Computed values

When glassy Co-Zr (16 at.% Zr, balance Co) is calculated with r2SCAN (remark: a learned potential made the glass; some cells are partly ordered; this method failed its lab check), the vibrational thermal conductivity κ_vib (300 K) is 0.87 W/(m·K). We ran r2SCAN on LaAsO3 in P21/m and found that its specific heat cv at 298 K is 0.381 J g⁻¹ K⁻¹. When Ni₂CoCl₆ in C2/m, #12 is calculated with r2SCAN+U+rVV10 shifted to the HSE06 gap, the long-wavelength limit of the optical refractive index n∞ is 1.91, the high-frequency relative permittivity is 3.65, the refractive index at 589 nm is 1.95, the Δn(λ → ∞) is 0.069, the birefringence (λ = 589 nm) is 0.076 and the Abbe number is 31. When TlMnF₃ in Pm3̄m, #221 is calculated with r2SCAN+U, the maximum phonon frequency is 479 cm⁻¹, the highest LO phonon frequency at Γ is 439 cm⁻¹, the mean vibrational frequency is 177 cm⁻¹, the θD (from mean phonon frequency) is 339 K, the largest frequency gap in the phonon band structure is 16 cm⁻¹ and the zero-point vibrational energy is 32.9 meV/atom. When Rb₂AcOsO₆ in Fm3̄m, #225 is calculated with r2SCAN, the calculated SOC-corrected band gap is 0.00 eV. We ran PBEsol+DMFT on MnGa₂SbO₈ in Cmmm, #65 (P = 20 GPa) and found that its long-time d-shell moment in the paramagnet (maximum over sites) is 2.150 μB and its highest instantaneous on-site magnetic moment of the d electrons is 2.576 μB. We ran r2SCAN+rVV10 on Mg3BiSb in P3m1 and found that its formation enthalpy is -0.40 eV per atom. We ran r2SCAN+rVV10 on MgHf₄S₈ in F4̄3m, #216 and found that its V/N is 21.8 A^3/atom. We ran PBEsol on Ga₄Se₃S₅ in P1, #1 (under biaxial strain of +1.2% in the (001) plane) (remark: doubtful) and found that its static dielectric constant κ is 12.7. When NbV₂B₄ in Immm, #71 is calculated with r2SCAN, the magnitude of e²qQ/h at the V site is 2.48 MHz and the highest V NQR frequency is 0.526 MHz. When BaMg₂PtZn in I4mm, #107 is calculated with r2SCAN, the bare intraband plasma frequency ħω_p is 4.47 eV, the smallest principal value of unscreened ħω_p is 4.38 eV, the lowest-energy plasmon is 7.48 eV, the Q_LSP (−ε′/ε″) at 633 nm is 1.0, the fraction of incident sunlight absorbed by an opaque specimen is 30 % and the light transmittance τv of a 10 nm layer is 38 %. When CuAu (fcc, Fm-3m) is measured, the Young's modulus is 102.97 GPa (polycrystal). We ran r2SCAN on L10 CuAu in P4/mmm, #123 and found that its shear modulus is 31 GPa and its elastic modulus (E) is 86 GPa.